Calculated properties

compound  symmetry  theory  volume of the unit cell (20 atoms) [Å³]
Cu2ZnGa2Se5  #8  r²SCAN  440.8